First-principles data

Ba2PdBi3 (space group Pmm2)
functional: r2SCAN+rVV10
DOS at E_F: 0.37 per eV per atom

YNi4Pd8 (space group I4/mmm)
functional: r²SCAN
DOS at E_F: 0.73 per eV per atom

Ba6Pt3Sb (space group P21/m)
functional: r²SCAN
DOS at E_F: 0.50 per eV per atom

V2RuRh3 (space group P2/m)
functional: r²SCAN
DOS at E_F: 0.78 per eV per atom

MgRh3Ir2 (space group C2/m)
functional: r²SCAN
DOS at E_F: 0.93 per eV per atom

SrMg (space group Cmcm)
functional: r²SCAN
DOS at E_F: 1.06 per eV per atom

La2Mg4NiPt (space group Amm2)
functional: r²SCAN
DOS at E_F: 0.55 per eV per atom

K2BaHgAs2 (space group Pmc21)
functional: r2SCAN+rVV10
DOS at E_F: 0.012 per eV per atom